Calculated properties

Crystal; Symmetry; System; Method; Result
AgRb2AsS4(10-1) surface; P-1, triclinic; Ag termination above Rb2S2, from the bulk band edges; DFT-HSE06; surface ionization energy 5.26 eV
Rb3Pb2USe6; C2/m; -; r2SCAN+rVV10; "convex hull distance ΔE_hull 0.0 meV atom⁻¹; E_coh 3.83 eV/atom; mass density 5.96 g/cc; E_form (SOC) -1.227 eV/atom"
HgIBr; Cmc21; -; r2SCAN+rVV10; m_e* 0.41 m_0
Ca2N2Br; C2/c, monoclinic; -; DFT-r2SCAN; "N quadrupolar coupling constant C_Q (absolute value) 3.75 MHz; position of the highest-frequency peak in the nitrogen NQR spectrum 3.00 MHz; V_zz(Br) 6.83 ×10²¹ V/m²; EFG asymmetry parameter η at the Br site 0.38; Br quadrupolar coupling constant C_Q (absolute value) 51.0 MHz; position of the highest-frequency peak in the bromine NQR spectrum 26.1 MHz"